Rb<sub>2</sub>Y<sub>2</sub>ZrSe<sub>6</sub> in C2/m; r2SCAN+rVV10; energy separation between the two highest valence bands 0.00 eV
Ba<sub>3</sub>GaAs<sub>3</sub> in Pnma; r2SCAN+rVV10; energy separation between the two highest valence bands 0.00 eV
MgO (magnesia) in Ibam; r²SCAN; energy separation between the two highest valence bands 0.17 eV
Cs<sub>2</sub>TlCl<sub>5</sub> in Pnma; r2SCAN+rVV10; energy separation between the two highest valence bands 0.00 eV
TlRh(SO<sub>4</sub>)<sub>2</sub> in C2/m; r²SCAN; energy separation between the two highest valence bands 0.26 eV
Sm<sub>3</sub>SbO<sub>3</sub> in C2/m; r²SCAN; energy separation between the two highest valence bands 0.04 eV
C<sub>12</sub>H<sub>14</sub>O<sub>6</sub> in C222<sub>1</sub>; r2SCAN+rVV10; energy separation between the two highest valence bands 0.00 eV
Ca<sub>3</sub>AsP in C2/c; r2SCAN+rVV10; energy separation between the two highest valence bands 0.15 eV
Rb<sub>4</sub>PbO<sub>3</sub> in Pbca; r²SCAN; energy separation between the two highest valence bands 0.00 eV
C<sub>9</sub>H<sub>15</sub>NO<sub>7</sub> in Cc; r2SCAN+rVV10; energy separation between the two highest valence bands 0.00 eV
C<sub>8</sub>H<sub>5</sub>NO<sub>4</sub> in Pna2<sub>1</sub>; r2SCAN+rVV10; energy separation between the two highest valence bands 0.00 eV
Cu<sub>2</sub>HfTeSe<sub>2</sub> in C2/m; r²SCAN; energy separation between the two highest valence bands 0.42 eV
2H delafossite AuAlO<sub>2</sub>; r²SCAN; energy separation between the two highest valence bands 0.00 eV
C4H4Cl6Ga2N2 in P21/c; r2SCAN+rVV10; energy separation between the two highest valence bands 0.00 eV
C<sub>3</sub>H<sub>3</sub>O<sub>2</sub>Br in Cmc2<sub>1</sub>; r2SCAN+rVV10; energy separation between the two highest valence bands 0.53 eV
Lu<sub>2</sub>PbAt<sub>2</sub> in P-3m1; r2SCAN+rVV10; energy separation between the two highest valence bands 0.00 eV
Ag<sub>6</sub>Si<sub>2</sub>O<sub>7</sub> (silver pyrosilicate) in P2/c; r²SCAN; energy separation between the two highest valence bands 0.00 eV
Na<sub>2</sub>Ga<sub>2</sub>O<sub>3</sub> in C2/m; r²SCAN; energy separation between the two highest valence bands 0.11 eV
C14H8Br2O2 in P21212; r2SCAN+rVV10; energy separation between the two highest valence bands 0.00 eV
C16H22O14P4Pr2 in P-1; r2SCAN+rVV10; energy separation between the two highest valence bands 0.31 eV
CaSe (calcium selenide) in R3m; r2SCAN+rVV10; energy separation between the two highest valence bands 0.00 eV
AuV<sub>3</sub>O<sub>9</sub> in C2/c; r²SCAN; energy separation between the two highest valence bands 0.05 eV
KH<sub>3</sub>PO<sub>3</sub>F in P2<sub>1</sub>/c; r²SCAN; energy separation between the two highest valence bands 0.00 eV
Sr2Sc2O5 in C2/m; r²SCAN; energy separation between the two highest valence bands 0.22 eV